Computed values

When YAg5 in C2/m, no. 12 is calculated with r²SCAN, the enthalpy of formation is -0.10 eV atom⁻¹.

We ran rev-vdW-DF2 on SO2 (sulfur dioxide) in Aea2, no. 41 (pressurized to 2 GPa) and found that its lowest Γ-point phonon frequency excluding acoustic modes (imaginary reported as negative) is 80.11 cm^-1.

We ran r2SCAN+rVV10 on K2CaInSb2 in Ibam, no. 72 and found that its bandgap calculated with spin–orbit coupling (SOC) is 0.00 eV.

When ordered Zr0.25Ti0.75N in Pm-3m, no. 221 is calculated with r²SCAN, the interband ε2 averaged over 800–2500 nm is 5.1.

When KGaTe2 in C2/m, no. 12 is calculated with WC, the average volume per atom is 30.5 Å3/atom.

When NaGa(SeO3)2 in Pnma is calculated with r²SCAN (remark: has imaginary modes), the clamped-ion dielectric permittivity ε(∞) is 3.34, the index of refraction (n) is 1.83, the double refraction is 0.102, the sub-bandgap reflectance is 0.086, the electronic polarizability volume is 13.6 Å³ per formula unit and the highest longitudinal-optic (LO) polar mode frequency is 883 cm^-1.

When P4/nmm BaHfN2(001) on F-43m CdTe(100) is calculated with r2SCAN+rVV10, the interface separation energy is 0.82 J/m^2, the shortest nearest-neighbor distance across the interface is 2.16 angstrom and the dipole-induced potential shift at the interface is -2.38 eV.

When a randomly substituted solid solution of Zr5Ag0.5Al0.5Sb3 in P63/mcm, no. 193 is calculated with r²SCAN, the average volume per atom is 21.3 Å3/atom.